compound	space group	system	functional	remark	result
B20 NiSi	P213	-	r²SCAN	-	vibrational free energy (50 K) 44 meV/atom; vibrational free energy (100 K) 42 meV/atom; vibrational free energy (200 K) 30 meV/atom; vibrational free energy (298 K) 8 meV/atom; vibrational free energy (600 K) -100 meV/atom; vibrational free energy (1000 K) -301 meV/atom
orthorhombic BaGeO3	-	oxygen vacancy, site 4a at 0.24 0.1 0.59	r²SCAN with HSE06 band edges	further charges may be stable	zero phonon line (electron capture at charge +2) 2.94 eV; relaxation energy (electron capture at charge +2) 2.42 eV; mean phonon energy (electron capture at charge +2) 17 meV; lower bound on the Huang Rhys factor (electron capture at charge +2) 144.7; classical barrier to nonradiative capture (electron capture at charge +2) 0.03 eV
C6H5O3N	P2_1/m	-	r²SCAN+rVV10	-	electrons per atom (filled shells, C 2p) 2.7; band centre from the valence band top (filled shells, C 2p) -5.30 eV; electrons per atom (filled shells, H 1s) 0.6; band centre from the valence band top (filled shells, H 1s) -6.26 eV; electrons per atom (filled shells, O 2p) 4.6; band centre from the valence band top (filled shells, O 2p) -3.49 eV
Tb3GaO6	Cmc2_1	-	r²SCAN	-	field gradient Vzz (Ga) -4.57 ×10²¹ V/m²; field gradient's asymmetry (Ga) 0.28; quadrupole coupling size (Ga) 18.9 MHz; highest NQR line (Ga) 9.56 MHz
In2AlSb3	P1	-	HSE12s	-	density of states within about 0.4 eV of the Fermi level 0.340 states/eV per atom
Ni4Rh7Ir	P-1	193Ir Mössbauer spectrum	r²SCAN	-	isomer shift against Ir metal (Ir) 0.96 mm/s
ordered Ta1.5Nb0.5O5	Cm	at 4 GPa	G0W0+BSE	-	refractive index at 589 nm with excitons 2.408
LaYGa2Al2	P-3m1	-	r²SCAN	-	nearest neighbours (Ga–Al) 2.48 Å; nearest neighbours (Y–Ga) 3.21 Å; nearest neighbours (La–Al) 3.35 Å
NaBa2YTe4	P2/m	-	r²SCAN+rVV10	-	nearest neighbours (Y–Te) 3.10 Å; nearest neighbours (Na–Te) 3.21 Å; nearest neighbours (Ba–Te) 3.40 Å
ScHf2Cu4Ge4	Immm	-	r²SCAN	-	electrons per atom (filled shells, Ge 4s) 1.4; band centre from the Fermi level (filled shells, Ge 4s) -9.89 eV; electrons per atom (filled shells, Ge 4p) 3.3; band centre from the Fermi level (filled shells, Ge 4p) -4.03 eV
PdIn8Sn2	C2/m	-	r²SCAN	-	reflectance (450 nm) 81 %; reflectance (550 nm) 81 %; reflectance (633 nm) 80 %; reflectance (650 nm) 80 %
RhS4	P21/c	-	r²SCAN+rVV10	metallic, and in good metals electrons carry most of the heat	bulk over shear modulus 2.35; longitudinal sound speed 3.91 km/s; transverse sound speed 2.04 km/s; mean sound speed 2.28 km/s; Debye temperature 254 K; minimum lattice thermal conductivity 0.62 W/(m K)
LiIr	P-6m2	-	r²SCAN	-	energy of formation -0.2 eV/atom
Ba3AcIr2O9	P6_3/mmc	-	r²SCAN	-	resistivity times mean free path along worst axis 103 ×10⁻¹⁶ Ω m²; spin polarisation of current -96 %
Sn2PtSe6	P-31m	two-dimensional (2D) nanosheet, 1 layer	HSE	-	calculated band gap 2.1 eV
CuSn2As3	Cc	at 300 K	r²SCAN+rVV10	metallic, and in good metals electrons carry most of the heat; the lattice part leaves out scattering by electrons, so may be too high	lattice thermal conductivity (a) 12 W/(m K); lattice thermal conductivity (b) 11 W/(m K); lattice thermal conductivity (c) 12 W/(m K)